ordered Sn0.4Ge0.6 (Imm2, no. 44); SOGGA11; formation energy 0.04 eV/atom
MgTlBi (P4/nmm); r2SCAN+rVV10; formation energy -0.20 eV/atom
Ag2Al4CuPt (P3m1, no. 156); HSE06 hybrid DFT (remark: doubtful: it includes the strain energy of another functional's geometry); formation energy -0.37 eV/atom
Bi3LuSr3 (R3c, no. 161); r2SCAN+rVV10; formation energy -1.09 eV/atom